First-principles data

* Ba2IrO5 (Pnma, orthorhombic), temperature: 300: Boltzmann equation in r2SCAN+rVV10 (remark: without scattering by spins) BTE-calculated mean phonon thermal conductivity κ_ph at 300 K using the r²SCAN functional 2.02 W m-1 K-1, minimum over directions of the lattice thermal conductivity κ_l at 300 K from r2SCAN Boltzmann transport 1.46 W m-1 K-1, r2SCAN Boltzmann-transport lattice thermal conductivity anisotropy (highest/lowest direction) at 300 K 2.02
* CuAu-ordered GaAlAs2 (P-4m2), temperature: 300, grain: 20: Boltzmann equation in r2SCAN BTE-calculated mean phonon thermal conductivity κ_ph at 300 K using the r²SCAN functional 42.99 W m-1 K-1, minimum over directions of the lattice thermal conductivity κ_l at 300 K from r2SCAN Boltzmann transport 38.72 W m-1 K-1, r2SCAN Boltzmann-transport lattice thermal conductivity anisotropy (highest/lowest direction) at 300 K 1.17, mean phonon Γ/ω at 300 K (r2SCAN BTE) 0.33 %, relative coherence contribution to the lattice thermal conductivity at 300 K (BTE, r2SCAN) 0.07 %, r2SCAN orientationally averaged lattice thermal conductivity κ_lat for 20 nm grains at 300 K 6.3 W m-1 K-1 [experiment: Al0.5Ga0.5As (alloy, F-43m): thermal conductivity 11 W/(m K) (alloy)]
* CaSiTeO6 (P312, trigonal), temperature: 300: Boltzmann equation in r2SCAN BTE-calculated mean phonon thermal conductivity κ_ph at 300 K using the r²SCAN functional 13.46 W m-1 K-1, lowest directional κ_L at 300 K (r2SCAN) 6.00 W m-1 K-1, r2SCAN Boltzmann-transport lattice thermal conductivity anisotropy (highest/lowest direction) at 300 K 2.85, mean phonon Γ/ω at 300 K (r2SCAN BTE) 0.86 %, relative coherence contribution to the lattice thermal conductivity at 300 K (BTE, r2SCAN) 1.22 %
* LiIn2PTe2 (I-4m2, tetragonal), temperature: 300: Boltzmann equation in r2SCAN+rVV10 BTE-calculated mean phonon thermal conductivity κ_ph at 300 K using the r²SCAN functional 7.66 W m-1 K-1, smallest principal value of the lattice thermal conductivity tensor at 300 K from r²SCAN with van der Waals interactions 3.26 W m-1 K-1, ratio of the largest to the smallest principal lattice thermal conductivity at 300 K in r2SCAN with van der Waals interactions 3, mean relative phonon linewidth at 300 K (dispersion-corrected r2SCAN) 1.0 %, relative coherence contribution to the lattice thermal conductivity at 300 K (BTE, r2SCAN) 0.73 %
* RbNdTe2 (R-3m, rhombohedral), temperature: 300: Boltzmann equation in r2SCAN+rVV10 BTE-calculated mean phonon thermal conductivity κ_ph at 300 K using the r²SCAN functional 2.58 W m-1 K-1, minimum over directions of the lattice thermal conductivity κ_l at 300 K from r2SCAN Boltzmann transport 1.95 W m-1 K-1, r2SCAN Boltzmann-transport lattice thermal conductivity anisotropy (highest/lowest direction) at 300 K 1.48, mean relative phonon linewidth at 300 K (dispersion-corrected r2SCAN) 1.5 %, relative coherence contribution to the lattice thermal conductivity at 300 K (BTE, r2SCAN) 2.95 %
* BaHfTe3 (Pnma, orthorhombic), temperature: 300: Boltzmann equation in r2SCAN+rVV10 BTE-calculated mean phonon thermal conductivity κ_ph at 300 K using the r²SCAN functional 1.16 W m-1 K-1, minimum over directions of the lattice thermal conductivity κ_l at 300 K from r2SCAN Boltzmann transport 0.92 W m-1 K-1, r2SCAN Boltzmann-transport lattice thermal conductivity anisotropy (highest/lowest direction) at 300 K 1.45, mean phonon Γ/ω at 300 K (r2SCAN BTE) 3.12 %, relative coherence contribution to the lattice thermal conductivity at 300 K (BTE, r2SCAN) 19.52 %
* AgGaTeS (Pna21), temperature: 300: Boltzmann equation in r2SCAN BTE-calculated mean phonon thermal conductivity κ_ph at 300 K using the r²SCAN functional 1.00 W m-1 K-1, minimum over directions of the lattice thermal conductivity κ_l at 300 K from r2SCAN Boltzmann transport 0.85 W m-1 K-1, r2SCAN Boltzmann-transport lattice thermal conductivity anisotropy (highest/lowest direction) at 300 K 1.43, mean phonon Γ/ω at 300 K (r2SCAN BTE) 4.22 %, relative coherence contribution to the lattice thermal conductivity at 300 K (BTE, r2SCAN) 10.56 %
* pyrochlore La2Hf2O7 (Fd-3m), temperature: 300: Boltzmann equation in r2SCAN BTE-calculated mean phonon thermal conductivity κ_ph at 300 K using the r²SCAN functional 2.83 W m-1 K-1, minimum over directions of the lattice thermal conductivity κ_l at 300 K from r2SCAN Boltzmann transport 2.83 W m-1 K-1, r2SCAN Boltzmann-transport lattice thermal conductivity anisotropy (highest/lowest direction) at 300 K 1.00, mode-averaged phonon linewidth normalized by frequency at 300 K with the r2SCAN meta-GGA 4.2 %, off-diagonal share of κ_lat at 300 K with the r2SCAN meta-GGA 20.6 %
* Be4SiO3N2 (I-4m2), temperature: 300, grain: 20: Boltzmann equation in r2SCAN BTE-calculated mean phonon thermal conductivity κ_ph at 300 K using the r²SCAN functional 200.56 W m-1 K-1, minimum over directions of the lattice thermal conductivity κ_l at 300 K from r2SCAN Boltzmann transport 95.39 W m-1 K-1, r2SCAN Boltzmann-transport lattice thermal conductivity anisotropy (highest/lowest direction) at 300 K 2.65, mean phonon Γ/ω at 300 K (r2SCAN BTE) 0.19 %, relative coherence contribution to the lattice thermal conductivity at 300 K (BTE, r2SCAN) 0.12 %, r2SCAN orientationally averaged lattice thermal conductivity κ_lat for 20 nm grains at 300 K 37.2 W m-1 K-1
* kesterite Ag2ZnGeS4 (I-4, tetragonal): Boltzmann equation in r2SCAN BTE-calculated mean phonon thermal conductivity κ_ph at 300 K using the r²SCAN functional 0.76 W m-1 K-1, minimum over directions of the lattice thermal conductivity κ_l at 300 K from r2SCAN Boltzmann transport 0.66 W m-1 K-1, r2SCAN Boltzmann-transport lattice thermal conductivity anisotropy (highest/lowest direction) at 300 K 1.22, mean phonon Γ/ω at 300 K (r2SCAN BTE) 4.18 %, relative coherence contribution to the lattice thermal conductivity at 300 K (BTE, r2SCAN) 16.10 %
* PaMgCSb (P4/nmm, tetragonal), temperature: 300: Boltzmann equation in r2SCAN BTE-calculated mean phonon thermal conductivity κ_ph at 300 K using the r²SCAN functional 6.63 W m-1 K-1, lowest directional κ_L at 300 K (r2SCAN) 2.23 W m-1 K-1, ratio of the largest to the smallest principal lattice thermal conductivity at 300 K calculated with r2SCAN 4, mode-averaged phonon linewidth normalized by frequency at 300 K with the r2SCAN meta-GGA 1.4 %, relative coherence contribution to the lattice thermal conductivity at 300 K (BTE, r2SCAN) 1.70 %